According to r²SCAN, cubic Cs3TbF6 (space group Fm-3m, no. 225) has a formation energy per atom of -3.53 eV atom⁻¹.